orthorhombic intermetallic CaMgZn (No. 57)
functional: DFT-r2SCAN
reflectance (450 nm): 74 %
reflectance (550 nm): 76 %
reflectance (633 nm): 75 %
reflectance (650 nm): 76 %

Sr4PdCuZn2 (P-62m)
functional: DFT-HSE06
remark: doubtful: it includes the strain energy of another functional's geometry
formation energy: -0.3 eV/atom